First-principles data

Crystal & Symmetry & Case & Functional & Remark & Result \\
\hline
Ag$_2$AuMnS$_4$ & I$\bar{4}$2m & +1% biaxial strain in the (001) plane & GGA-PBEsol & - & lowest zone-centre optic mode frequency (negative when imaginary) -41.20 cm⁻¹ \\
Ag$_2$BaO$_4$ & I4$_1$/a & at 600 K & r²SCAN & - & grain-interior phonon thermal conductivity parallel to a at 100 nm grain size 3.3 W/mK; phonon thermal conductivity in the b direction inside one 100 nm grain 3.3 W/mK; lattice thermal conductivity κ$_L$ of an individual 100 nm crystallite along the c axis 3.6 W/mK \\
Al2CS & I-42d & C vacancy & DD-RSH-CAM & further charges may be stable & (2+/+) double donor level above the valence band 1.84 eV; (2+/+) double donor level below the conduction band 1.07 eV; (+/0) donor level above the valence band 2.06 eV; (+/0) donor level below the conduction band 0.85 eV \\
LiSe$_6$Zr$_3$ & P$\bar{3}$m1 & - & r2SCAN+rVV10 & - & T$_{lum}$ (film thickness 10 nm) 33 %; width of the energy range where the principal components of Re ε differ in sign 0.25 eV; mean imaginary part of the interband dielectric function from 800 to 2500 nm 0.50 \\
C$_2$HfMo & R3m & - & r²SCAN & - & bulk modulus 294 GPa \\
SmMgPt & P-62m & - & r²SCAN & - & bulk modulus 87 GPa \\
Zn2Ni3SbO8 & R-3m & - & r2SCAN+U & - & G-modulus 69.8 GPa; Young's modulus (Y) 185 GPa; Poisson's coefficient ν 0.32; density 6.15 g/cc; K 173 GPa; universal anisotropic index 0.56 \\
AlCo$_5$Sc$_6$ & Immm & - & r²SCAN & - & principal EFG component V$_{zz}$ at the Al site 0.39 ×10²¹ V/m²; asymmetry parameter η of the Al EFG tensor 0.43; magnitude of e²qQ/h at the Al site 1.38 MHz; Al NQR frequency ν$_{NQR}$ (highest line) 0.399 MHz \\
AlPdZnZr & F$\bar{4}$3m & - & r²SCAN & - & atomic volume 16.4 Å³ per atom \\
Mg$_2$S$_4$SeZn$_3$ & I$\bar{4}$m2 & (100)-oriented surface, Mg2S4SeZn3-terminated, with Mg2S4SeZn3 beneath, from the bulk band edges & r²SCAN & - & surface ionization potential (IP) 6.45 eV \\
Al$_2$BiLaO$_6$ & Imm2 & - & r²SCAN & - & clamped-ion dielectric permittivity ε(∞) 4.96; ionic dielectric constant 50.3; optical index n 2.23; linear birefringence 0.039; R (below E$_g$) 0.145; high-frequency polarizability α$_∞$ 14.9 Å³ per formula unit \\
As$_4$FeIr$_3$La$_2$ & P$\bar{4}$m2 & - & r²SCAN & - & ρλ figure of merit along the worst transport axis 38.0 ×10⁻¹⁶ Ω m² \\